r2SCAN meta-GGA run on Be4Si3CN8 in C2 finished: cell volume = 258.2 Å³, number of formula units Z = 2
r2SCAN meta-GGA run on SmPdCd in P-62m finished: cell volume (9 atoms) = 200.8 Å³
DFT (PBE) run on Ta2Ir3Pt3B2 in P4mm finished: cell volume (Z = 1) = 150.3 Å³, volume per atom = 15.03 Å³
GFN1-xTB (tight binding) run on Zr2Ti5C3N4 in R3m (remark: doubtful: the cell isn't fully relaxed) finished: cell volume (hexagonal axes) = 415.7 Å³, number of atoms in the cell = 42